Computed values

According to DFT (r2SCAN), the (331) surface of MgBeSi in F-43m has a γ_surf of 1.17 J/m^2. According to DFT (r2SCAN), the (112) surface of BaAuZn2Ge in I4mm has a γ_surf of 0.75 J/m^2.